Calculations on CoHoSi [No. 62] with DFT (r2SCAN) yield a cell volume V of 196.1 Å³ and a number of formula units Z of 4.

With MACE-MPA-0 (machine-learned potential), we obtain for PdNi [No. 166] a cell volume V (hexagonal axes, 6 atoms) of 80.32 Å³ and a volume per atom of 13.39 Å³.

With GFN1-xTB (tight binding), we obtain for GaIn3N4 [No. 156] a unit cell volume of 129.0 Å³ and a number of formula units Z of 1.

With PET-OMat-S (machine-learned potential), we obtain for WP2 [No. 71] a unit-cell volume (Z = 4) of 182.1 Å³.

With rSCAN, we obtain for Sr2SnTiO6 [Fm-3m] a unit-cell volume of 506.0 Å³ and a number of atoms in the cell of 40.

With r2SCAN+rVV10, we obtain for Tm2Te5 [Cmcm] a unit cell volume (Z = 4) of 803.9 Å³.

Calculations on ZnFe8Nb3 [No. 156] with PET-OMat-S (machine-learned potential) (remark: not the ground state) yield a cell volume V of 153.6 Å³, a number of formula units Z of 1 and a volume per atom of 12.80 Å³.

Calculations on VO2 [No. 12] with DFT (PBE) yield a cell volume V (24 atoms) of 411.6 Å³ and a volume per atom of 17.15 Å³.

Calculations on LaAgAu [P-6m2] with PET-OMat-S (machine-learned potential) yield a cell volume of 74.14 Å³ and a number of atoms in the cell of 3.

Calculations on V4Ti3TaSi4 [No. 107] with DFT (r2SCAN) yield a unit cell volume of 346.1 Å³ and a number of atoms in the cell of 24.

With DFT (PBE), we obtain for Ga3BP4 [No. 160] a cell volume (hexagonal axes, Z = 3) of 444.6 Å³.

Calculations on ZrPbO3 [No. 161] with r2SCAN+rVV10 yield a cell volume V (hexagonal axes) of 429.6 Å³, a number of atoms in the cell of 30 and a volume per atom of 14.32 Å³.

With DFT (PBEsol), we obtain for Al2GaInN4 [No. 6] a conventional cell volume of 94.69 Å³ and a number of formula units Z of 1.

Calculations on MoO3H [No. 1] with r2SCAN+rVV10 yield a unit cell volume of 104.4 Å³ and a number of atoms in the cell of 10.

With PET-MAD-S 1.6 (machine-learned potential), we obtain for Zn2AgY3 [No. 123] a unit cell volume (6 atoms) of 138.6 Å³ and a volume per atom of 23.10 Å³.

With HSEsol+SOC, we obtain for La3P2Se [C2/m] a unit cell volume of 324.6 Å³ and a number of atoms in the cell of 12.

With BEEF-vdW, we obtain for GaS [No. 166] a unit cell volume (hexagonal axes) of 284.5 Å³, a number of atoms in the cell of 12 and a volume per atom of 23.71 Å³.

With PET-OMat-S (machine-learned potential), we obtain for CrV7 [No. 139] a unit-cell volume of 210.7 Å³ and a number of atoms in the cell of 16.

Calculations on gray antimony (Sb) with B3LYP (remark: it relaxed far from the starting structure) yield a unit cell volume (hexagonal axes, 6 atoms) of 452.0 Å³ and a volume per atom of 75.33 Å³.

Calculations on TaBiS4 [No. 88] with r2SCAN+D3(BJ)-ATM yield a conventional cell volume (Z = 4) of 567.9 Å³.

Calculations on PbZn [No. 51] with DFT (r2SCAN) yield a unit-cell volume of 98.15 Å³ and a number of formula units Z of 2.

Calculations on vacancy-ordered double perovskite Cs2PtBr6 [Fm-3m] with DFT (LDA) yield a unit cell volume of 1094 Å³ and a number of formula units Z of 4.

With DFT (PBEsol), we obtain for In2ScGaN4 [No. 119] a volume of the unit cell of 184.7 Å³, a number of formula units Z of 2 and a volume per atom of 11.55 Å³.

With rev-vdW-DF2, we obtain for Sn(NH3)Br2 [Cm] a cell volume of 265.7 Å³ and a number of atoms in the cell of 14.

Calculations on In3Au2Sb [No. 115] with r2SCAN-L yield a cell volume V of 151.2 Å³ and a number of formula units Z of 1.

Calculations on MoLi2O4 [No. 148] with r2SCAN+U yield a unit cell volume (hexagonal axes) of 1692 Å³ and a number of formula units Z of 18.

With MACE-MPA-0 (machine-learned potential), we obtain for Pd2CoMn [No. 47] a conventional cell volume of 57.07 Å³ and a number of formula units Z of 1.

With DFT (LDA), we obtain for Ba2In3Ge [R-3m] a unit cell volume (hexagonal axes, Z = 3) of 492.1 Å³.

With hybrid DFT (HSE06), we obtain for TiRb2BrCl5 [No. 107] a cell volume (Z = 2) of 537.8 Å³ and a volume per atom of 29.88 Å³.

With MACE-MPA-0+D3(BJ) (machine-learned potential), we obtain for LiH2N [I-4] a conventional cell volume of 250.5 Å³ and a number of formula units Z of 8.

Calculations on TiGe6NbMoF24 [P-1] with r2SCAN+U+rVV10 yield a unit cell volume (66 atoms) of 955.0 Å³.

Calculations on Pd6La2SbP [No. 59] with DFT (r2SCAN) yield a unit cell volume of 413.6 Å³ and a number of atoms in the cell of 20.